{"compound": "SrLaAu", "space_group": "Cmcm", "method": "r2SCAN meta-GGA", "ε2^inter(3 eV)": 5.4, "ε2^inter(5 eV)": 4.1}
{"compound": "La6Zn5Ge", "space_group": "Cmmm", "method": "r2SCAN meta-GGA", "ε2^inter(3 eV)": 11, "ε2^inter(5 eV)": 5.4}
{"compound": "Sc6PdAs2Se3", "space_group": "C2/m", "method": "r2SCAN meta-GGA", "ε2^inter(0.5 eV)": 52, "ε2^inter(0.75 eV)": 34, "ε2^inter(1 eV)": 19, "ε2^inter(1.25 eV)": 11, "ε2^inter(1.5 eV)": 7.6, "ε2^inter(2 eV)": 5.9}
{"compound": "Ti3Ga4", "space_group": "I4/mmm", "method": "r2SCAN meta-GGA", "ε2^inter(3 eV)": 13, "ε2^inter(5 eV)": 14}
{"compound": "LaMg8Ni4", "space_group": "I4/mmm", "method": "r2SCAN meta-GGA", "ε2^inter(0.5 eV)": 139, "ε2^inter(0.75 eV)": 66, "ε2^inter(1 eV)": 34, "ε2^inter(1.25 eV)": 23, "ε2^inter(1.5 eV)": 18, "ε2^inter(2 eV)": 17}
{"compound": "LaAg", "space_group": "Cmcm", "method": "r2SCAN meta-GGA", "ε2^inter(3 eV)": 7.6, "ε2^inter(5 eV)": 3.8}
{"compound": "SrZnAs2", "space_group": "Pnma", "method": "r2SCAN meta-GGA", "ε2^inter(3 eV)": 11, "ε2^inter(5 eV)": 14}
{"compound": "Na3PdH4", "space_group": "Pmn21", "method": "r2SCAN meta-GGA", "ε2^inter(3 eV)": 0.87, "ε2^inter(5 eV)": 3.4}
{"compound": "AgAu5", "space_group": "P-62m", "method": "r2SCAN meta-GGA", "ε2^inter(3 eV)": 7.1, "ε2^inter(5 eV)": 4.4}
{"compound": "IrSi2", "space_group": "Fm-3m", "method": "r2SCAN meta-GGA", "ε2^inter(0.5 eV)": 60, "ε2^inter(0.75 eV)": 61, "ε2^inter(1 eV)": 21, "ε2^inter(1.25 eV)": 11, "ε2^inter(1.5 eV)": 7.8, "ε2^inter(2 eV)": 5.4}
{"compound": "RhPdZnIn", "space_group": "Pmmm", "method": "r2SCAN meta-GGA", "ε2^inter(0.5 eV)": 59, "ε2^inter(0.75 eV)": 41, "ε2^inter(1 eV)": 27, "ε2^inter(1.25 eV)": 21, "ε2^inter(1.5 eV)": 19, "ε2^inter(2 eV)": 16}
{"compound": "ScGa2", "space_group": "I41/amd", "method": "r2SCAN meta-GGA", "ε2^inter(3 eV)": 15, "ε2^inter(5 eV)": 11}
{"compound": "Ti2V4C3P3", "space_group": "C2/c", "method": "r2SCAN meta-GGA", "ε2^inter(0.5 eV)": 54, "ε2^inter(0.75 eV)": 52, "ε2^inter(1 eV)": 44, "ε2^inter(1.25 eV)": 34, "ε2^inter(1.5 eV)": 27, "ε2^inter(2 eV)": 19}
{"compound": "ordered RhGa0.5Al0.5", "space_group": "Fm-3m", "method": "r2SCAN meta-GGA", "ε2^inter(0.5 eV)": 9.7, "ε2^inter(0.75 eV)": 19, "ε2^inter(1 eV)": 20, "ε2^inter(1.25 eV)": 18, "ε2^inter(1.5 eV)": 17, "ε2^inter(2 eV)": 13}
{"compound": "YScSn", "space_group": "P4/nmm", "method": "r2SCAN meta-GGA", "ε2^inter(3 eV)": 7.8, "ε2^inter(5 eV)": 9.6}
{"compound": "MgAg4Sb", "space_group": "C2/m", "method": "r2SCAN meta-GGA", "ε2^inter(0.5 eV)": 60, "ε2^inter(0.75 eV)": 52, "ε2^inter(1 eV)": 53, "ε2^inter(1.25 eV)": 48, "ε2^inter(1.5 eV)": 39, "ε2^inter(2 eV)": 19}
{"compound": "Ho2Al", "space_group": "Pnma", "method": "r2SCAN meta-GGA", "ε2^inter(3 eV)": 13, "ε2^inter(5 eV)": 5.2}
{"compound": "DyRu2P2", "space_group": "I4/mmm", "method": "r2SCAN meta-GGA", "ε2^inter(0.5 eV)": 27, "ε2^inter(0.75 eV)": 23, "ε2^inter(1 eV)": 25, "ε2^inter(1.25 eV)": 21, "ε2^inter(1.5 eV)": 16, "ε2^inter(2 eV)": 14}
{"compound": "YRe4Si2", "space_group": "P42/mnm", "method": "r2SCAN meta-GGA", "ε2^inter(3 eV)": 25, "ε2^inter(5 eV)": 10}
{"compound": "MgAuZn3", "space_group": "P21/m", "method": "r2SCAN meta-GGA", "ε2^inter(0.5 eV)": 125, "ε2^inter(0.75 eV)": 93, "ε2^inter(1 eV)": 58, "ε2^inter(1.25 eV)": 39, "ε2^inter(1.5 eV)": 30, "ε2^inter(2 eV)": 24}
{"compound": "LaY4Au5", "space_group": "P4/mmm", "method": "r2SCAN meta-GGA", "ε2^inter(0.5 eV)": 80, "ε2^inter(0.75 eV)": 47, "ε2^inter(1 eV)": 30, "ε2^inter(1.25 eV)": 15, "ε2^inter(1.5 eV)": 8.4, "ε2^inter(2 eV)": 8.5}
{"compound": "TaPdZn2", "space_group": "P4/mmm", "method": "r2SCAN meta-GGA", "ε2^inter(0.5 eV)": 34, "ε2^inter(0.75 eV)": 40, "ε2^inter(1 eV)": 36, "ε2^inter(1.25 eV)": 36, "ε2^inter(1.5 eV)": 28, "ε2^inter(2 eV)": 12}
{"compound": "Pd6Cu2In", "space_group": "C2/m", "method": "r2SCAN meta-GGA", "ε2^inter(0.5 eV)": 109, "ε2^inter(0.75 eV)": 67, "ε2^inter(1 eV)": 47, "ε2^inter(1.25 eV)": 38, "ε2^inter(1.5 eV)": 28, "ε2^inter(2 eV)": 19}
{"compound": "Sc4Ir3Pt", "space_group": "R-3m", "method": "r2SCAN meta-GGA", "ε2^inter(0.5 eV)": 91, "ε2^inter(0.75 eV)": 37, "ε2^inter(1 eV)": 26, "ε2^inter(1.25 eV)": 21, "ε2^inter(1.5 eV)": 15, "ε2^inter(2 eV)": 9.5}